Simulation summary

| compound | symmetry | method | result | experiment |
|---|---|---|---|---|
| ordered RhIn₀.₇₅Ga₀.₂₅ | P4/mmm, No. 123 | r2SCAN | energy above hull (E_hull) 6 meV per atom; cohesive energy 4.54 eV/atom; electronic DOS g(EF) 0.29 per eV per atom; bare Sommerfeld coefficient 1.36 mJ/(mol K²); mass per unit volume 10.9 g/cm^3 | - |
| Zr₂RhGa₃ | Cm, No. 8 | r2SCAN | energy above hull (E_hull) 61 meV per atom; cohesive energy 4.95 eV/atom; electronic DOS g(EF) 0.59 per eV per atom; bare Sommerfeld coefficient 8.28 mJ/(mol K²); mass per unit volume 7.92 g/cm^3 | - |
| Co₆BP | C2, No. 5 | r2SCAN | energy above hull (E_hull) 72 meV per atom; cohesive energy 4.91 eV/atom; electronic DOS g(EF) 0.58 per eV per atom; bare Sommerfeld coefficient 11.04 mJ/(mol K²); mass per unit volume 8.28 g/cm^3 | - |
| CuSc₆S₅ | C2/m, No. 12 | r2SCAN | energy above hull (E_hull) 16 meV per atom; cohesive energy 5.37 eV/atom; electronic DOS g(EF) 0.36 per eV per atom; bare Sommerfeld coefficient 10.1 mJ/(mol K²); mass per unit volume 3.83 g/cm^3 | - |
| Ti₅Fe₄Ru | P4/mmm, No. 123 | r2SCAN | energy above hull (E_hull) 13 meV per atom; cohesive energy 5.18 eV/atom; electronic DOS g(EF) 0.20 per eV per atom; bare Sommerfeld coefficient 4.6 mJ/(mol K²); mass per unit volume 7.17 g/cm^3 | - |
| Zr₅Nb | Cmmm, No. 65 | r2SCAN | energy above hull (E_hull) 103 meV per atom; cohesive energy 5.71 eV/atom; electronic DOS g(EF) 1.53 per eV per atom; bare Sommerfeld coefficient 21.66 mJ/(mol K²); mass per unit volume 6.80 g/cm^3 | - |
| Ta4Pd3Se12 | C2/m | r2SCAN+rVV10 | energy above hull (E_hull) 29 meV per atom; cohesive energy 4.91 eV/atom; electronic DOS g(EF) 0.36 per eV per atom; bare Sommerfeld coefficient 16.0 mJ/(mol K²); mass per unit volume 7.83 g/cm^3; heat of formation with spin-orbit effects included -0.743 eV/atom | - |
| Ni₂CuGe₄ | R3̄m, No. 166 | r2SCAN | energy above hull (E_hull) 59 meV per atom; cohesive energy 4.19 eV/atom; electronic DOS g(EF) 0.35 per eV per atom; bare Sommerfeld coefficient 5.74 mJ/(mol K²); mass per unit volume 7.57 g/cm^3 | - |
| Tb₇RuI₁₂ | R3̄, No. 148 | r2SCAN+rVV10 | energy above hull (E_hull) 3 meV per atom; electronic DOS g(EF) 0.30 per eV per atom; bare Sommerfeld coefficient 14.0 mJ/(mol K²); mass per unit volume 6.14 g/cm^3; μ_net without 4f moments 1.01 μB per formula unit; heat of formation with spin-orbit effects included -1.407 eV/atom | - |
| Y₂ZnS | Cmcm, No. 63 | r2SCAN | energy above hull (E_hull) 0.0 meV per atom; cohesive energy 4.51 eV/atom; electronic DOS g(EF) 0.58 per eV per atom; bare Sommerfeld coefficient 5.48 mJ/(mol K²); mass per unit volume 5.11 g/cm^3 | - |
| La₂CuZnO₆ | R3̄, No. 148 | r2SCAN | energy above hull (E_hull) 46 meV per atom; cohesive energy 5.38 eV/atom; electronic DOS g(EF) 0.14 per eV per atom; bare Sommerfeld coefficient 3.2 mJ/(mol K²); mass per unit volume 7.12 g/cm^3 | - |
| Y₆CoZn₅ | Immm, No. 71 | r2SCAN | energy above hull (E_hull) 1 meV per atom; cohesive energy 3.41 eV/atom; electronic DOS g(EF) 0.70 per eV per atom; bare Sommerfeld coefficient 19.8 mJ/(mol K²); mass per unit volume 5.75 g/cm^3 | - |
| Sr₃Rh₂Ga₂ | Pbcm, No. 57 | r2SCAN | energy above hull (E_hull) 52 meV per atom; cohesive energy 3.68 eV/atom; electronic DOS g(EF) 0.44 per eV per atom; bare Sommerfeld coefficient 7.21 mJ/(mol K²); mass per unit volume 5.79 g/cm^3 | - |
| La₄RhIn₃ | P4/mmm, No. 123 | r2SCAN | energy above hull (E_hull) 65 meV per atom; cohesive energy 4.18 eV/atom; electronic DOS g(EF) 0.73 per eV per atom; bare Sommerfeld coefficient 13.76 mJ/(mol K²); mass per unit volume 7.26 g/cm^3 | - |
| Ag₄ZnGa₃ | Immm, No. 71 | r2SCAN | energy above hull (E_hull) 90 meV per atom; cohesive energy 2.62 eV/atom; electronic DOS g(EF) 0.26 per eV per atom; bare Sommerfeld coefficient 4.88 mJ/(mol K²); mass per unit volume 8.64 g/cm^3 | - |
| Sc2GaAl2 | P4/mbm | r2SCAN | energy above hull (E_hull) 109 meV per atom; cohesive energy 4.10 eV/atom; electronic DOS g(EF) 0.49 per eV per atom; bare Sommerfeld coefficient 5.75 mJ/(mol K²); mass per unit volume 3.71 g/cm^3 | - |
| CaPd₄Bi | F4̄3m, No. 216 | r2SCAN | energy above hull (E_hull) 73 meV per atom; cohesive energy 3.89 eV/atom; electronic DOS g(EF) 0.82 per eV per atom; bare Sommerfeld coefficient 11.52 mJ/(mol K²); mass per unit volume 10 g/cm^3; heat of formation with spin-orbit effects included -0.402 eV/atom | - |
| Y3Au4Zn2 | Amm2 | r2SCAN | energy above hull (E_hull) 9 meV per atom; cohesive energy 4.02 eV/atom; electronic DOS g(EF) 0.58 per eV per atom; bare Sommerfeld coefficient 12.42 mJ/(mol K²); mass per unit volume 10.51 g/cm^3; heat of formation with spin-orbit effects included -0.827 eV/atom | - |
| La₈Ir₄Au | R3̄m, No. 166 | r2SCAN | energy above hull (E_hull) 24 meV per atom; cohesive energy 5.61 eV/atom; electronic DOS g(EF) 0.86 per eV per atom; bare Sommerfeld coefficient 26.4 mJ/(mol K²); mass per unit volume 7.92 g/cm^3; heat of formation with spin-orbit effects included -0.707 eV/atom | - |
| Cu2Zn | Cmmm | r2SCAN | energy above hull (E_hull) 4 meV per atom; cohesive energy 3.17 eV/atom; electronic DOS g(EF) 0.26 per eV per atom; bare Sommerfeld coefficient 1.83 mJ/(mol K²); mass per unit volume 8.81 g/cm^3 | - |
| MoCrIr₂ | Pmm2, No. 25 | r2SCAN | energy above hull (E_hull) 5 meV per atom; cohesive energy 6.13 eV/atom; electronic DOS g(EF) 0.57 per eV per atom; bare Sommerfeld coefficient 5.40 mJ/(mol K²); mass per unit volume 15.56 g/cm^3; heat of formation with spin-orbit effects included -0.291 eV/atom | - |
| Ca₈CuIn₂ | C2/m, No. 12 | r2SCAN | energy above hull (E_hull) 46 meV per atom; cohesive energy 2.56 eV/atom; electronic DOS g(EF) 0.70 per eV per atom; bare Sommerfeld coefficient 18.3 mJ/(mol K²); mass per unit volume 2.87 g/cm^3 | - |
| CaCu₈Zn₄ | I4/mmm, No. 139 | r2SCAN | energy above hull (E_hull) 45 meV per atom; cohesive energy 3.10 eV/atom; electronic DOS g(EF) 0.34 per eV per atom; bare Sommerfeld coefficient 10.4 mJ/(mol K²); mass per unit volume 7.58 g/cm^3 | - |
| Sr2CoPtO6 | P21/c | r2SCAN+U | energy above hull (E_hull) 26 meV per atom; electronic DOS g(EF) 0.38 per eV per atom; bare Sommerfeld coefficient 9.1 mJ/(mol K²); mass per unit volume 7.19 g/cm^3; heat of formation with spin-orbit effects included -1.870 eV/atom | - |
| Ca₅Ge₃ | I4/mcm, No. 140 | r2SCAN | energy above hull (E_hull) 1 meV per atom; cohesive energy 3.49 eV/atom; electronic DOS g(EF) 0.20 per eV per atom; bare Sommerfeld coefficient 3.76 mJ/(mol K²); mass per unit volume 3.17 g/cm^3 | density 3.16 g/cm³ (Cr5B3 type, single crystal, X-ray density) |
| Pd₈Ge₂Bi | C2/m, No. 12 | r2SCAN | energy above hull (E_hull) 8 meV per atom; cohesive energy 4.28 eV/atom; electronic DOS g(EF) 0.39 per eV per atom; bare Sommerfeld coefficient 10.0 mJ/(mol K²); mass per unit volume 11.28 g/cm^3; heat of formation with spin-orbit effects included -0.366 eV/atom | - |
| Cm3PS2 | Immm | r2SCAN | energy above hull (E_hull) 0.0 meV per atom; cohesive energy 5.48 eV/atom; electronic DOS g(EF) 0.43 per eV per atom; bare Sommerfeld coefficient 1.23 ×10⁻⁴ k_B/K per atom; mass per unit volume 10.07 g/cm^3; total magnetic moment 0.00 μB per formula unit | - |
| HfPd₇P₂ | I4/mmm, No. 139 | r2SCAN | energy above hull (E_hull) 16 meV per atom; cohesive energy 4.85 eV/atom; electronic DOS g(EF) 0.36 per eV per atom; bare Sommerfeld coefficient 8.5 mJ/(mol K²); mass per unit volume 10.58 g/cm^3; heat of formation with spin-orbit effects included -0.661 eV/atom | - |
| Sr2CuAu2 | Immm | r2SCAN | energy above hull (E_hull) 113 meV per atom; cohesive energy 3.41 eV/atom; electronic DOS g(EF) 0.46 per eV per atom; bare Sommerfeld coefficient 5.35 mJ/(mol K²); mass per unit volume 8.28 g/cm^3; heat of formation with spin-orbit effects included -0.548 eV/atom | - |
| Mg2Rh3Al9 | C2/c | r2SCAN | energy above hull (E_hull) 28 meV per atom; cohesive energy 4.29 eV/atom; electronic DOS g(EF) 0.32 per eV per atom; bare Sommerfeld coefficient 10.6 mJ/(mol K²); mass per unit volume 4.45 g/cm^3 | - |
| Co₃NiN | Pm3̄m, No. 221 | r2SCAN | energy above hull (E_hull) 97 meV per atom; cohesive energy 4.65 eV/atom; electronic DOS g(EF) 0.99 per eV per atom; bare Sommerfeld coefficient 11.70 mJ/(mol K²); mass per unit volume 8.17 g/cm^3 | - |
| ordered Hf₀.₅Zr₄.₅Al | P4/mmm, No. 123 | r2SCAN | energy above hull (E_hull) 43 meV per atom; cohesive energy 5.57 eV/atom; electronic DOS g(EF) 0.95 per eV per atom; bare Sommerfeld coefficient 13.44 mJ/(mol K²); mass per unit volume 6.70 g/cm^3; heat of formation with spin-orbit effects included -0.172 eV/atom | - |